| formula | case | functional | calculated band-gap energy [eV] | measured |
|---|---|---|---|---|
| aluminum nitride (AlN) | (0001) in-plane biaxial strain of +1.5% | HSE06@PBE | 5.20 | unstrained AlN (P63mc): band gap 6.02 eV |